{"compound": "ZrAl3 deposited on 4H-SiC (0001)", "method": "r²SCAN with HSE06 band edges", "remark": "this method failed its lab check", "n-type Schottky barrier height [eV]": 1.01, "p-type Schottky barrier height [eV]": 2.13}